{"formula": "amorphous Si80Mg20 oxynitride with 39% N", "xc": "r2SCAN", "remark": "a learned potential made the glass", "ε(0)": 7.30}
{"formula": "amorphous Sn62Ga26W12 oxide", "xc": "r2SCAN", "remark": "a learned potential made the glass", "ε(0)": 12.889}